Calculated properties

According to r2SCAN+D3(BJ), ordered SiTe<sub>1.5</sub>S<sub>0.5</sub> [Cm, No. 8] has a volume of the conventional unit cell of 396.6 Å³ and a number of atoms in the cell of 12. According to optB88-vdW, thallium vanadium sulfide (Tl<sub>3</sub>VS<sub>4</sub>) [I-43m, No. 217] has a unit-cell volume (Z = 2) of 437.1 Å³. At the GGA-PBEsol level, intermetallic MoTi [Pm-3m, No. 221] shows a conventional cell volume (2 atoms) of 30.57 Å³ and a volume per atom of 15.28 Å³. At the GGA-PBEsol level, molybdenum chromium aluminum boride (MoCrAl<sub>2</sub>B<sub>2</sub>) [Amm2, No. 38] shows a volume of the unit cell of 129.8 Å³ and a number of atoms in the cell of 12. According to vdW-DF3-opt2, Be2HgSSe2 [Cmc21] has a unit cell volume (Z = 4) of 466.7 Å³ and a volume per atom of 19.45 Å³. According to r²SCAN, CaMgSe2 [C2/m] has a unit cell volume (Z = 4) of 448.0 Å³. According to r2SCAN+D3(BJ), zirconium tin sulfide (ZrSnS<sub>4</sub>) [Cm, No. 8] has a unit-cell volume (Z = 4) of 555.2 Å³. According to GFN1-xTB (tight binding), gallium aluminum arsenide (Ga<sub>4</sub>AlAs<sub>5</sub>) [I-4m2, No. 119] has a cell volume of 471.0 Å³ and a number of formula units Z of 2. At the r2SCAN+SOC level, Hf2TiCu3Ga3 [Amm2] shows a unit-cell volume of 275.7 Å³ and a number of formula units Z of 2. At the vdW-DF2 level, iridium rhodium selenide (Ir<sub>2</sub>RhSe<sub>8</sub>) [P-1, No. 2] shows a unit cell volume (11 atoms) of 256.9 Å³ and a volume per atom of 23.36 Å³. According to HSE, Co5Al4Ge [P4/mmm] (remark: doubtful) has a volume of the unit cell of 115.3 Å³, a number of atoms in the cell of 10 and a volume per atom of 11.53 Å³. At the GGA-PBEsol level, Fe2MnPtNi4 [Pmm2] shows a cell volume V of 92.32 Å³ and a number of atoms in the cell of 8.